DFT results

* CaLaPdPt in Amm2: r2SCAN main component Vzz of the EFG tensor at Ca 0.68 ×10²¹ V/m², EFG asymmetry (Ca) 0.13, modulus of the calcium nuclear quadrupole coupling e²Qq/h 0.672 MHz, highest Ca NQR frequency 0.144 MHz, main component Vzz of the EFG tensor at La 1.64 ×10²¹ V/m²
* BaSr2Ca4 in P3m1: r2SCAN main component Vzz of the EFG tensor at Ba -8.17 ×10²¹ V/m², EFG asymmetry (Ba) 0.00, modulus of the barium nuclear quadrupole coupling e²Qq/h 46.6 MHz, highest Ba NQR frequency 23.3 MHz
* MgAg2Ga5 in Pbam: r2SCAN main component Vzz of the EFG tensor at Mg -1.50 ×10²¹ V/m², EFG asymmetry (Mg) 0.41, modulus of the magnesium nuclear quadrupole coupling e²Qq/h 7.24 MHz, highest Mg NQR frequency 2.10 MHz, main component Vzz of the EFG tensor at Ag -4.75 ×10²¹ V/m², EFG asymmetry (Ag) 0.28
* La2FeRu2 in Immm: r2SCAN main component Vzz of the EFG tensor at Ru -12.0 ×10²¹ V/m², EFG asymmetry (Ru) 0.46, modulus of the ruthenium nuclear quadrupole coupling e²Qq/h 134 MHz, highest Ru NQR frequency 38.7 MHz
* Sc8OsAg2 in C2/m: r2SCAN main component Vzz of the EFG tensor at Ag -8.85 ×10²¹ V/m², EFG asymmetry (Ag) 0.25
* MnSeS in R3m: r2SCAN+rVV10 main component Vzz of the EFG tensor at Mn 0.50 ×10²¹ V/m², EFG asymmetry (Mn) 0.88, modulus of the manganese nuclear quadrupole coupling e²Qq/h 3.95 MHz, highest Mn NQR frequency 1.07 MHz, main component Vzz of the EFG tensor at Se -5.45 ×10²¹ V/m², EFG asymmetry (Se) 0.16
* FeRhIrPd in P4mm: r2SCAN main component Vzz of the EFG tensor at Fe -1.42 ×10²¹ V/m², EFG asymmetry (Fe) 0.00, main component Vzz of the EFG tensor at Rh -0.52 ×10²¹ V/m², EFG asymmetry (Rh) 0.00, main component Vzz of the EFG tensor at Pd 3.58 ×10²¹ V/m², EFG asymmetry (Pd) 0.00
* Mg2Zn2Sn in Cmmm: r2SCAN main component Vzz of the EFG tensor at Mg 0.03 ×10²¹ V/m², main component Vzz of the EFG tensor at Zn 5.22 ×10²¹ V/m², EFG asymmetry (Zn) 0.66, modulus of the zinc nuclear quadrupole coupling e²Qq/h 15.4 MHz, highest Zn NQR frequency 4.31 MHz, main component Vzz of the EFG tensor at Sn 10.4 ×10²¹ V/m²
* KH2ICl8 in P-1: r2SCAN+rVV10 main component Vzz of the EFG tensor at K -1.57 ×10²¹ V/m², EFG asymmetry (K) 0.40, modulus of the potassium nuclear quadrupole coupling e²Qq/h 2.28 MHz, highest K NQR frequency 1.17 MHz, main component Vzz of the EFG tensor at H 2.18 ×10²¹ V/m², EFG asymmetry (H) 0.02
* KNiScCl6 in P312: r2SCAN+U+rVV10 main component Vzz of the EFG tensor at K -1.11 ×10²¹ V/m², EFG asymmetry (K) 0.00, modulus of the potassium nuclear quadrupole coupling e²Qq/h 1.62 MHz, highest K NQR frequency 0.809 MHz, main component Vzz of the EFG tensor at Ni 0.095 ×10²¹ V/m², EFG asymmetry (Ni) 0.00
* ordered Sr0.5Ca0.5Mg2 in F-43m: r2SCAN main component Vzz of the EFG tensor at Sr 0.00 ×10²¹ V/m², main component Vzz of the EFG tensor at Ca 0.00 ×10²¹ V/m², main component Vzz of the EFG tensor at Mg -0.09 ×10²¹ V/m², EFG asymmetry (Mg) 0.00, modulus of the magnesium nuclear quadrupole coupling e²Qq/h 0.448 MHz, highest Mg NQR frequency 0.134 MHz
* AgCu2SbS4 in I-42m: r2SCAN main component Vzz of the EFG tensor at Sb -0.83 ×10²¹ V/m², EFG asymmetry (Sb) 0.00, modulus of the antimony nuclear quadrupole coupling e²Qq/h 11.0 MHz, highest Sb NQR frequency 3.29 MHz, main component Vzz of the EFG tensor at S 16.2 ×10²¹ V/m², EFG asymmetry (S) 0.12
* Y2CoAgC in P4/mmm: r2SCAN main component Vzz of the EFG tensor at Y -15.1 ×10²¹ V/m², EFG asymmetry (Y) 0.18, main component Vzz of the EFG tensor at Co -7.80 ×10²¹ V/m², EFG asymmetry (Co) 0.00, modulus of the cobalt nuclear quadrupole coupling e²Qq/h 79.3 MHz, highest Co NQR frequency 17.0 MHz
* LuFe2Si2 in I4/mmm: r2SCAN main component Vzz of the EFG tensor at Si 0.97 ×10²¹ V/m², EFG asymmetry (Si) 0.00
* YAm4N5 in I4/m: r2SCAN main component Vzz of the EFG tensor at Y 0.55 ×10²¹ V/m², EFG asymmetry (Y) 0.00
* Rh2AuIn4 in R-3m: r2SCAN main component Vzz of the EFG tensor at Rh -9.58 ×10²¹ V/m², EFG asymmetry (Rh) 0.00